## monoclinic SrGeO<sub>3</sub>(10-1)/SiO<sub>2</sub>(110) (I-42d)
r2SCAN+rVV10 results
work of separation: 1.11 J m⁻²
minimum atom–atom distance between film and substrate: 1.61 Å
interface dipole: -0.159 eV

## Pnma Pt3Ge2(001) on P-3m1 HfS2(0001)
r2SCAN+rVV10 results
remark: this method failed a lab check: work of separation
work of separation: 0.31 J m⁻²

## P6/mmm ZrB2(0001) on I41/amd BaCu2O2(112)
r2SCAN+rVV10 results
remark: this method failed a lab check: work of separation
work of separation: 3.75 J m⁻²

## bcc Na(110)/hexagonal Hf<sub>2</sub>S(0001), lattice match 3
r2SCAN+rVV10 results
work of separation: 2.01 J m⁻²
minimum atom–atom distance between film and substrate: 2.63 Å
contact potential: -3.06 eV

## rhombohedral InSe(0001)/β-BaO<sub>2</sub>H<sub>2</sub>(001)
r2SCAN+rVV10 results
work of separation: 0.272 J m⁻²
minimum atom–atom distance between film and substrate: 3.12 Å
interface dipole: 0.0668 eV

## fcc Pt(111)/cubic MgAu(111), lattice match 2
r2SCAN+rVV10 results
work of separation: 2.91 J m⁻²
minimum atom–atom distance between film and substrate: 2.51 Å
contact potential: 2.28 eV

## ferroelectric orthorhombic HfO<sub>2</sub>(110)/chalcopyrite AgAlTe<sub>2</sub>(110)
r2SCAN+rVV10 results
work of separation: 1.08 J m⁻²
minimum atom–atom distance between film and substrate: 1.69 Å
interface dipole: -1.86 eV

## P4/mmm CoPt(001) on Pm-3m NbRh3(100)
r2SCAN+rVV10 results
work of separation: 5.75 J m⁻²
minimum atom–atom distance between film and substrate: 2.76 Å
contact potential: 0.33 eV

## cubic BaZrO<sub>3</sub>(100)/hexagonal CdS(10-10)
r2SCAN+rVV10 results
work of separation: 0.75 J m⁻²
minimum atom–atom distance between film and substrate: 2.24 Å
interface dipole: -1.17 eV

## eulytite-type Bi<sub>4</sub>Ge<sub>3</sub>O<sub>12</sub>(110)/orthorhombic YAlO<sub>3</sub>(100)
r2SCAN+rVV10 results
work of separation: 1.47 J m⁻²
minimum atom–atom distance between film and substrate: 1.86 Å
interface dipole: -0.55 eV

## hexagonal La(0001)/trigonal MgO<sub>2</sub>H<sub>2</sub>(0001)
r2SCAN+rVV10 results
remark: this method failed a lab check: work of separation
work of separation: 0.55 J m⁻²

## rock-salt KI(110)/orthorhombic Sb<sub>2</sub>Se<sub>3</sub>(100)
r2SCAN+rVV10 results
work of separation: 0.191 J m⁻²
minimum atom–atom distance between film and substrate: 3.38 Å
interface dipole: -0.247 eV

## NaTl-type LiGa(100)/cubic PmPo(100)
r2SCAN+rVV10 results
work of separation: 1.05 J m⁻²
minimum atom–atom distance between film and substrate: 2.90 Å
contact potential: 0.41 eV

## antiperovskite K<sub>3</sub>OI(100)/cubic ZrO<sub>2</sub>(110)
r2SCAN+rVV10 results
work of separation: 1.67 J m⁻²
minimum atom–atom distance between film and substrate: 2.05 Å
interface dipole: -3.04 eV

## Pm-3n V3Sb(100) on I4/mmm TaNi2(001)
r2SCAN+rVV10 results
work of separation: 4.13 J m⁻²
minimum atom–atom distance between film and substrate: 2.23 Å
contact potential: -1.70 eV

## P42/mnm MgF2(110) on P42/m PdS(101)
r2SCAN+rVV10 results
work of separation: 0.62 J m⁻²
minimum atom–atom distance between film and substrate: 2.26 Å
interface dipole: 0.63 eV

## cubic SnTe(100)/wurtzite-derived Mg<sub>2</sub>PN<sub>3</sub>(100)
r2SCAN+rVV10 results
work of separation: 0.61 J m⁻²
minimum atom–atom distance between film and substrate: 2.25 Å
interface dipole: 1.26 eV

## cubic YZn(111)/cubic LaPd<sub>3</sub>(111)
r2SCAN+rVV10 results
work of separation: 2.56 J m⁻²
minimum atom–atom distance between film and substrate: 2.47 Å
contact potential: -0.00238 eV

## wurtz-stannite Cu<sub>2</sub>HgSiS<sub>4</sub>(010)/cubic PbS(111)
r2SCAN+rVV10 results
work of separation: 0.24 J m⁻²
minimum atom–atom distance between film and substrate: 3.18 Å
interface dipole: 0.35 eV

## SnSe(010) (Cmcm)/rhombohedral LiRhO<sub>2</sub>(10-14)
r2SCAN+rVV10 results
work of separation: 1.26 J m⁻²
minimum atom–atom distance between film and substrate: 2.30 Å
interface dipole: -0.16 eV

## rhombohedral CdCN<sub>2</sub>(01-12)/cubic CaO(100)
r2SCAN+rVV10 results
work of separation: 0.851 J m⁻²
minimum atom–atom distance between film and substrate: 2.36 Å
interface dipole: 1.23 eV

## cubic HoTl(100)/rhombohedral KPrO<sub>2</sub>(10-14)
r2SCAN+rVV10 results
remark: this method failed a lab check: work of separation
work of separation: 1.90 J m⁻²

## pyrite-type PdAs<sub>2</sub>(100)/hexagonal Zn(0001)
r2SCAN+rVV10 results
work of separation: 1.18 J m⁻²
minimum atom–atom distance between film and substrate: 2.46 Å
contact potential: 0.90 eV

## rhombohedral Bi<sub>4</sub>Se<sub>3</sub>(0001)/rhombohedral PdCoO<sub>2</sub>(0001)
r2SCAN+rVV10 results
work of separation: 2.45 J m⁻²
minimum atom–atom distance between film and substrate: 2.39 Å
contact potential: 0.54 eV